With r²SCAN, we obtain for Hf2TiCu2Zn5 (P4/mbm) a Hf 5d projected DOS at the Fermi level (states/eV per Hf atom) of 0.74, a Ti 3d projected DOS at the Fermi level (states/eV per Ti atom) of 0.87, a Cu 3d projected DOS at the Fermi level (states/eV per Cu atom) of 0.085 and a Zn 3d projected DOS at the Fermi level (states/eV per Zn atom) of 0.011.
Calculations on Fm-3m TaC(100) on Pmn21 AgCu2PS4(110) with r²SCAN+rVV10 with HSE06 band edges (remark: this method failed a lab check: a barrier's change between two metals on one substrate) yield an n-type barrier height of 0.47 eV and a p-type barrier height of 2.02 eV.
Calculations on NiFeTeO6 (#102) with r²SCAN + spin-orbit coupling yield a magnetocrystalline anisotropy K of 0.73 MJ/m³ and a magnetocrystalline anisotropy energy of 0.22 meV per magnetic atom.
Calculations on a Ta5Sb4 contact on AlGaAs2 (110) with r²SCAN with HSE06 band edges (remark: this method failed its lab check) yield an n-type barrier height of 1.13 eV and a p-type barrier height of 0.61 eV.